Q: What does PBEsol+DMFT give for Ni₄SnBiSb₂ in Pmm2 (1/1 superlattice)?
A: The γ is 12.360 mJ/(mol K²).

Task: estimate the PBEsol+DMFT result for HfRh2Ga in Immm.
Answer: γ 2.480 mJ/(mol K²)

Q: What does r2SCAN give for Eu₅Nb₄O₁₅ in P3̄m1?
A: The energy above the convex hull is 16 meV/atom, the cohesion energy is 6.48 eV atom⁻¹, the N(EF) is 0.42 per eV per atom, the bare Sommerfeld coefficient is 23.8 mJ/(mol K²) and the density is 7.24 g/cc.

Task: estimate the PBEsol+DMFT result for Ta₂V₂WRu in P4mm.
Answer: γ 8.310 mJ/(mol K²)